{"formula": "CsDyVBr6", "sg": "P312", "xc": "r2SCAN+U+rVV10", "local magnetic moment on V excluding 4f moments [μ_B]": 2.59}
{"formula": "TmCuB5O10", "sg": "Ibam", "xc": "r²SCAN", "local magnetic moment on Cu excluding 4f moments [μ_B]": 0.71}
{"formula": "K2Sm2PaSe6", "sg": "C2/m", "xc": "r2SCAN+rVV10", "local magnetic moment on Pa excluding 4f moments [μ_B]": 0.96}